Calculated properties

Compound	Space group	System	Theory	Remark	Result
MgB12C2	C2/c	electrons	r2SCAN + SOC	-	Seebeck coefficient α for a doping density of 1e+18/cm³ at 600 K -538 uV/K; Seebeck coefficient α for a doping density of 1e+19/cm³ at 600 K -346 uV/K; Seebeck coefficient α for a doping density of 1e+20/cm³ at 600 K -194 uV/K; Seebeck coefficient α for a doping density of 1e+21/cm³ at 600 K -86 uV/K
CuAt (331)	#216	-	r2SCAN+rVV10	-	specific surface energy 0.20 J m⁻²
cesium hexachloroantimonate	#15	-	r2SCAN+rVV10	-	absolute value of the nuclear quadrupole coupling constant of antimony 17.3 MHz; maximum antimony nuclear quadrupole resonance (NQR) frequency 4.82 MHz
WO8P2	#12	chlorine incorporated on the oxygen sublattice, Wyckoff position 4i (0.01, 0, 0.76), at the chemical potential limit that most favours the defect	r2SCAN+rVV10 with HSE06 band edges	further charges may be stable	charge-state +1 formation energy (E_F at the VB maximum) -2.37 eV
Cd3Au4La	#123	-	PET-OMat-S (machine-learned potential)	-	lowest optical-branch frequency at the BZ center (negative for an imaginary mode) -37.94 cm-1
Al8Pt3Cu	#221	-	HSE06	doubtful; without LO-TO splitting	highest phonon wavenumber at q = 0 (without LO–TO splitting) 329 cm-1
HP-potassium triborate	-	p-type transport	r2SCAN + SOC	The holes are so heavy that they may hop rather than move in bands, which the calculation assumes	Seebeck coefficient α for a doping density of 1e+18/cm³ at 900 K 784 uV/K; Seebeck coefficient α for a doping density of 1e+19/cm³ at 900 K 586 uV/K; Seebeck coefficient α for a doping density of 1e+20/cm³ at 900 K 387 uV/K; Seebeck coefficient α for a doping density of 1e+21/cm³ at 900 K 187 uV/K
PuFrO4	#123	-	r2SCAN	-	ΔE_hull 0.0 meV atom⁻¹; crystal density 7.74 g/cc; spin-orbit-corrected formation energy per atom -2.451 eV per atom
(Al2O3)0.471(TiO2)0.279(SiO2)0.162(ZnO)0.088 glass	-	-	r2SCAN	a learned potential made the glass	static relative permittivity ε_r 10.498
PaPuBr5	P21/m	-	r2SCAN+rVV10	-	mean atomic volume 30.4 Å³ per atom
DyRbS2	#166	p-type transport	r2SCAN + SOC	-	Seebeck coefficient α for a doping density of 1e+18/cm³ at 900 K 713 uV/K; Seebeck coefficient α for a doping density of 1e+19/cm³ at 900 K 515 uV/K; Seebeck coefficient α for a doping density of 1e+20/cm³ at 900 K 322 uV/K; Seebeck coefficient α for a doping density of 1e+21/cm³ at 900 K 158 uV/K
Sn2MgSe4	#5	-	r2SCAN+rVV10 shifted to the HSE06 gap	-	principal refractive index at 589 nm (15° from a) 3.28; refractive index n_b at 589 nm 3.41; index of refraction at 589 nm for light polarized 21° from the c-axis 3.71
PdRb2Br5	#123	-	HSE06	-	calculated band gap 0.27 eV
CaRuRh2Ga4	R-3m	-	r2SCAN	-	worst-axis ρ_0λ 85.1 ×10⁻¹⁶ Ω m²
Li4MnB2O6	#58	-	HSE06	-	max abs(m) in Mn atomic spheres 4.32 μB
Ga2CuAsS2	#119	cobalt incorporated on the copper sublattice	r2SCAN with HSE06 band edges	further charges may be stable	E(+/0) - E_VBM 0.85 eV; E_CBM - E(+/0) 0.31 eV